Calculated properties

compound  space group  case  functional  result
NaMgF3  Pnma  (010) surface, ending in F over Mg and, on the other side, ending in NaF over F  r2SCAN  average surface energy 0.67 J/m2; height of occupied surface states above the valence-band maximum (VBM) 0.62 eV; mean direction-averaged surface stress (tensile positive) 0.6 N/m
Al₂Cr(001)  Pnma  terminated by a half layer of Cr, with Al beneath  r2SCAN  average surface energy 1.69 J/m2; mean direction-averaged surface stress (tensile positive) 0.8 N/m
CrB₂ (chromium diboride)  P6₃/mmc  (0001) facet, terminated by 2 B, with Cr beneath and, on the other side, Cr-terminated, with B beneath  r2SCAN  average surface energy 3.73 J/m2; mean direction-averaged surface stress (tensile positive) 2.1 N/m
In₄Ir₂Y₅(110)  Pbam  In-terminated, with Y beneath and, on the other side, terminated by 2 In, with YIr beneath  r2SCAN  average surface energy 1.23 J/m2; mean direction-averaged surface stress (tensile positive) 0.6 N/m
GaMnCa₂O₅(110)  Ima2  Mn-terminated, with CaO beneath and, on the other side, CaO-terminated, with 2 O beneath  r2SCAN  average surface energy 1.48 J/m2; mean direction-averaged surface stress (tensile positive) 0.6 N/m
HgAs₂(101̄)  C2/m  Hg-terminated, with As beneath and, on the other side, As-terminated, with As beneath  r2SCAN+rVV10  average surface energy 0.50 J/m2; mean direction-averaged surface stress (tensile positive) -0.2 N/m
In₄CdSb₄S(101̄1)  R3m  terminated by a half layer of Sb, with In and S beneath and, on the other side, terminated by a half layer of Sb, with In and Sb beneath  r2SCAN+rVV10  average surface energy 0.66 J/m2; mean direction-averaged surface stress (tensile positive) 0.6 N/m
AlLa₂Sb₄(111)  P4̄m2  terminated by a half layer of Al, with La beneath  r2SCAN+rVV10  average surface energy 0.80 J/m2; mean direction-averaged surface stress (tensile positive) 0.5 N/m
ZnAl2S4  I-4  (001) surface, ending in half a plane of Al over 2 S  r2SCAN  average surface energy 0.94 J/m2; height of occupied surface states above the valence-band maximum (VBM) 2.00 eV; mean direction-averaged surface stress (tensile positive) -0.9 N/m
BeZnSi2P4  I-4  (001) surface, ending in half a plane of P over ZnSi and, on the other side, ending in half a plane of P over BeSi  r2SCAN  average surface energy 1.38 J/m2; height of occupied surface states above the valence-band maximum (VBM) 0.35 eV; bulk CBM minus lowest unoccupied surface-state energy 0.72 eV; mean direction-averaged surface stress (tensile positive) 1.4 N/m
zincblende GeSi(100)  -  Si-terminated, with Ge beneath and, on the other side, Ge-terminated, with Si beneath  r2SCAN  average surface energy 1.32 J/m2; bulk CBM minus lowest unoccupied surface-state energy 0.64 eV; mean direction-averaged surface stress (tensile positive) 0.4 N/m
Ga₃Co(111)  P4₂/mnm  terminated by 2 Ga, with Co beneath and, on the other side, Ga-terminated, with 2 Ga beneath  r2SCAN  average surface energy 1.06 J/m2; mean direction-averaged surface stress (tensile positive) 1.9 N/m
Y4ScRh5  P4/mmm  (100) surface, ending in Rh (out of 5 Rh) over Y4Sc and, on the other side, ending in 4 Rh (out of 5 Rh) over Y4Sc  r2SCAN  average surface energy 1.87 J/m2; mean direction-averaged surface stress (tensile positive) -0.8 N/m
RuIn3  P42/mnm  (001) surface, ending in half a plane of In over In and, on the other side, ending in half a plane of In over RuIn  r2SCAN  average surface energy 1.32 J/m2; mean direction-averaged surface stress (tensile positive) 0.6 N/m
Sc6FeTe2  P-62m  (0001) surface, ending in Sc3Fe over Sc3Te2 and, on the other side, ending in Sc3Te2 over Sc3Fe  r2SCAN  average surface energy 1.26 J/m2; mean direction-averaged surface stress (tensile positive) 0.7 N/m
Al₂NiZr₆(112̄0)  P6̄2m  Zr-terminated, with 2 Zr beneath and, on the other side, terminated by 2 Zr, with NiAl₂ beneath  r2SCAN  average surface energy 1.82 J/m2; mean direction-averaged surface stress (tensile positive) 1.2 N/m
CdHg₂Se₃(110)  Cc  Hg-terminated, with Se, Hg, Se and Cd beneath and, on the other side, Se-terminated, with Hg, Se, Hg, Se and Cd beneath  r2SCAN+rVV10  average surface energy 0.43 J/m2; mean direction-averaged surface stress (tensile positive) 0.1 N/m
Zn₅Cu₂Ni(001)  I4/mmm  terminated by a half layer of Zn, with 2 Cu beneath and, on the other side, terminated by a half layer of Zn, with NiZn beneath  r2SCAN  average surface energy 1.49 J/m2; mean direction-averaged surface stress (tensile positive) 0.1 N/m
Hf₃Ge₂(110)  P4/mbm  Hf-terminated, with 2 Hf beneath and, on the other side, Ge-terminated, with Hf₂Ge₂ beneath  r2SCAN  average surface energy 2.23 J/m2; mean direction-averaged surface stress (tensile positive) 2.2 N/m
Ca2Ir2InSn3  Cm  (001) surface, ending in Sn over CaIr and, on the other side, ending in In over CaIr  r2SCAN  average surface energy 1.03 J/m2; mean direction-averaged surface stress (tensile positive) 0.8 N/m
Ag₃Ca₅(101)  I4/mcm  Ca-terminated, with Ca and Ag beneath and, on the other side, Ca-terminated, with Ag beneath  r2SCAN  average surface energy 0.67 J/m2; mean direction-averaged surface stress (tensile positive) 0.6 N/m
Mn₃Ge₅(103)  P4̄n2  terminated by a half layer of Ge, with Ge, Ge and Mn₃Ge beneath and, on the other side, terminated by a half layer of Ge, with Ge and Ge beneath  r2SCAN  average surface energy 0.88 J/m2; mean direction-averaged surface stress (tensile positive) 0.3 N/m
Ta₄Li₂O₁₁(011̄2)  R3̄c  terminated by a half layer of Li, with O beneath  r2SCAN  average surface energy 1.00 J/m2; height of occupied surface states above the valence-band maximum (VBM) 0.39 eV; mean direction-averaged surface stress (tensile positive) 1.1 N/m
Au₂La(0001)  P6/mmm  terminated by 2 Au, with La beneath and, on the other side, La-terminated, with 2 Au beneath  r2SCAN  average surface energy 0.99 J/m2; mean direction-averaged surface stress (tensile positive) -0.2 N/m